G₀W₀@r2SCAN run on Si4BC4P (space group R3m) finished: smallest direct bandgap in single-shot GW (G₀W₀) with spin–orbit effects = 3.14 eV, calculated energy of the minimum direct gap above Eg in G₀W₀ with SO coupling = 1.98 eV
G₀W₀@r2SCAN (with r2SCAN's spin-orbit coupling added) run on TlAsF6 (thallium hexafluoroarsenate) (space group R-3) finished: smallest direct bandgap in single-shot GW (G₀W₀) with spin–orbit effects = 8.92 eV, calculated energy of the minimum direct gap above Eg in G₀W₀ with SO coupling = 0.11 eV
G₀W₀@r2SCAN (with r2SCAN's spin-orbit coupling added) run on Y3In5O12 (space group Ia-3d) finished: smallest direct bandgap in single-shot GW (G₀W₀) with spin–orbit effects = 3.89 eV, calculated energy of the minimum direct gap above Eg in G₀W₀ with SO coupling = 0.00 eV